- AsCdGdO [P4/nmm]: r2SCAN cell volume (8 atoms) 154.7 Å³, volume per atom 19.33 Å³
- Cl3Na5Te [Cm]: r2SCAN+rVV10 unit-cell volume (Z = 2) 487.6 Å³, volume per atom 27.09 Å³
- ScGa2AlO6 [Cm]: PBE unit cell volume (20 atoms) 215.4 Å³
- F9NiTl3Zn2 [P-3m1]: r2SCAN+U unit cell volume (Z = 1) 208.4 Å³, volume per atom 13.89 Å³
- Zn4InPbSi2As8 [Amm2]: SevenNet-l3i5 (machine-learned potential) unit-cell volume (32 atoms) 786.0 Å³, volume per atom 24.56 Å³
- Cd8S3Se5 [C2/m]: PBE unit cell volume 717.3 Å³, number of formula units Z 2
- Mg3ZnSTe3 [Pmm2]: PBEsol volume of the conventional unit cell 232.3 Å³, number of formula units Z 1
- GeTi2 [P4/nmm]: PBEsol cell volume V 94.90 Å³, number of formula units Z 2, volume per atom 15.82 Å³
- O8PbSi2Sn [Pm]: PBEsol cell volume V (12 atoms) 124.4 Å³, volume per atom 10.37 Å³
- C5Si4Sn [P3m1]: PET-OMAD-S (machine-learned potential) unit cell volume 114.0 Å³, number of atoms in the cell 10
- GaITe [Pmn21]: r2SCAN+rVV10 unit cell volume 209.0 Å³, number of formula units Z 2
- NdO4Ta [P2/c]: PBEsol unit-cell volume 155.2 Å³, number of formula units Z 2, volume per atom 12.93 Å³